{"formula": "Pnma Ca2SiO4(100) on R-3m RbTbSe2(10-11)", "xc": "r2SCAN+rVV10 with HSE06 band edges", "remark": "4f levels left out", "band offset VBM(Ca2SiO4) − VBM(RbTbSe2) [eV]": -0.96, "band offset CBM(Ca2SiO4) − CBM(RbTbSe2) [eV]": 2.44}
{"formula": "crystalline Ni3Ti/amorphous HfSiO4, interfacial oxygen 7 nm⁻²", "xc": "r2SCAN with HSE06 band edges", "remark": "a learned potential made the glass; doubtful", "Schottky barrier to the valence band [eV]": 3.87}
{"formula": "Mn3Zn11", "sg": "Immm", "xc": "r2SCAN", "remark": "the magnetic order is undecided", "maximum magnetic moment on an individual atom [μ_B]": 3.87, "saturation magnetization [T]": 0.00, "absolute value of the spin polarization at EF [%]": 0.00, "E(lowest non-FM order) − E(FM) [meV per magnetic atom]": -5}
{"formula": "CsTeS2", "sg": "P2/c", "xc": "r2SCAN+rVV10", "occupied S 3p band center relative to the valence band maximum [eV]": -2.70}